First-principles data

Task: estimate the HSE06 result for Au on Ta's site in amorphous Ta2O5 (mean over sites) (remark: this method missed its lab check; a learned potential made the glass).
Answer: ε_vert(0→-1) − E_VBM 4.02 eV, 0 → -1 charge transition level below the conduction band bottom, atoms fixed in the relaxed structure of charge state 0 0.86 eV, ε_vert(-1→-2) − E_VBM 2.97 eV, -1 → -2 charge transition level below the conduction band bottom, atoms fixed in the relaxed structure of charge state -1 1.92 eV, ε_vert(-2→-1) − E_VBM 0.40 eV and -2 → -1 charge transition level below the conduction band bottom, atoms fixed in the relaxed structure of charge state -2 4.48 eV

Q: What does HSE06 give for Co on W's site in amorphous WO3 (mean over sites) (remark: this method missed its lab check; a learned potential made the glass)?
A: The ε_vert(-3→-4) − E_VBM is 3.81 eV, the -3 → -4 charge transition level below the conduction band bottom, atoms fixed in the relaxed structure of charge state -3 is -0.02 eV, the ε_vert(-4→-3) − E_VBM is 1.42 eV and the -4 → -3 charge transition level below the conduction band bottom, atoms fixed in the relaxed structure of charge state -4 is 2.38 eV.

Task: estimate the HSE06 result for a substitutional boron impurity at the silicon site (B_Si) in amorphous N₅₇.₁₄Si₄₂.₈₆ (avg. over sites) (remark: this method missed its lab check in oxides; a learned potential made the glass; only 2 of 6 sites gave a value).
Answer: ε_vert(-1→0) − E_VBM 0.24 eV and -1 → 0 charge transition level below the conduction band bottom, atoms fixed in the relaxed structure of charge state -1 4.07 eV

Task: estimate the HSE06 result for gold at an interstitial site (Auᵢ) in amorphous Si₄₀N₄₀O₂₀ (avg. over sites) (remark: this method missed its lab check in oxides; a learned potential made the glass).
Answer: ε_vert(-1→0) − E_VBM 1.01 eV and -1 → 0 charge transition level below the conduction band bottom, atoms fixed in the relaxed structure of charge state -1 3.67 eV

Q: What does HSE06 give for a substitutional selenium impurity at the aluminum site (Se_Al) in amorphous O₆₀Al₄₀ (avg. over sites) (remark: this method missed its lab check; a learned potential made the glass; only 3 of 6 sites gave a value)?
A: The ε_vert(+1→0) − E_VBM is 5.39 eV and the +1 → 0 charge transition level below the conduction band bottom, atoms fixed in the relaxed structure of charge state +1 is 0.03 eV.

Task: estimate the HSE06 result for chlorine at an interstitial site (Clᵢ) in amorphous O₆₆.₆₇Sn₃₃.₃₃ (avg. over sites) (remark: this method missed its lab check; a learned potential made the glass).
Answer: ε_vert(-1→0) − E_VBM 0.35 eV and -1 → 0 charge transition level below the conduction band bottom, atoms fixed in the relaxed structure of charge state -1 1.96 eV

Q: What does HSE06 give for carbon at an interstitial site (Cᵢ) in amorphous O₆₃.₆₄La₁₈.₁₈Si₁₈.₁₈ (avg. over sites) (remark: this method missed its lab check; a learned potential made the glass)?
A: The ε_vert(-4→-3) − E_VBM is 2.70 eV and the -4 → -3 charge transition level below the conduction band bottom, atoms fixed in the relaxed structure of charge state -4 is 3.13 eV.

Q: What does HSE06 give for a substitutional scandium impurity at the hafnium site (Sc_Hf) in amorphous O₆₆.₆₇Hf₁₆.₆₇Si₁₆.₆₇ (avg. over sites) (remark: this method missed its lab check; a learned potential made the glass; only 1 of 6 sites gave a value)?
A: The ε_vert(-1→0) − E_VBM is 0.10 eV and the -1 → 0 charge transition level below the conduction band bottom, atoms fixed in the relaxed structure of charge state -1 is 5.82 eV.